Calculated properties

Calculations on tetragonal Ir1 Pd1 V2 [#123] with r2SCAN meta-GGA yield a density of states at the Fermi energy including spin-orbit interaction of 0.74 per eV per atom.
Calculations on cubic Co1 Ru1 Sc1 Ta1 [#216] with r2SCAN meta-GGA yield a density of states at the Fermi energy including spin-orbit interaction of 0.34 per eV per atom and a SOC-corrected cohesive energy of 5.99 eV per atom.